1. Si2H2Cl4 [P21/c]: rVV10 volume of the conventional unit cell (16 atoms) 356.8 Å³
2. Ga₂YN₃ [#8]: DFT-PBEsol conventional cell volume 320.9 Å³, number of formula units Z 4
3. Rh₂SmSi₂ [#69]: PBEsol+U (remark: doubtful: the run may have ended in a false, metastable or unconverged electronic or spin state) unit cell volume 341.5 Å³, number of formula units Z 4
4. CoBaO₂ [#152]: rigid-ion Morse (force field) unit cell volume (12 atoms) 207.4 Å³, volume per atom 17.29 Å³
5. calcium nitride chloride [#164]: DFT-PBEsol cell volume V 74.88 Å³, number of formula units Z 1
6. ScTaO4 [Cmmm]: DFT-r2SCAN volume of the unit cell 142.5 Å³, number of formula units Z 2
7. NiMoTi₂ [#123]: DFT-PBEsol unit cell volume 56.89 Å³, number of formula units Z 1
8. Mg2Be2As3 [R-3m]: DFT-r2SCAN cell volume V (hexagonal axes, 21 atoms) 362.0 Å³